Simulation summary

Cu11ZnGa4 (Cm) / DFT (r2SCAN) / cell volume 393.3 Å³ / number of atoms in the cell 32
TaFePt6 (No. 123) / DFT (r2SCAN) / cell volume 121.3 Å³ / number of atoms in the cell 8
SnGe (F-43m) / DFT-LDA / cell volume 225.8 Å³ / number of atoms in the cell 8
CuIn12V3O28 (Imm2) / DFT (r2SCAN) / cell volume (88 atoms) 1043 Å³
HfNbCSi (No. 160) / SevenNet-l3i5 (machine-learned potential) / cell volume (hexagonal axes) 178.5 Å³ / number of formula units Z 3 / volume per atom 14.87 Å³
IrCuAl3 (P3m1) / SevenNet-l3i5 (machine-learned potential) / cell volume 77.22 Å³ / number of atoms in the cell 5 / volume per atom 15.44 Å³
zinc-blende BP (No. 216) / MACE-MPA-0 (a learned potential that was trained on PBE), at its own relaxed structure and not DFT's / cell volume (8 atoms) 92.88 Å³
GaBPAs (R3m) / PET-MAD-S 1.6 (machine-learned potential) / cell volume (hexagonal axes) 201.8 Å³ / number of atoms in the cell 12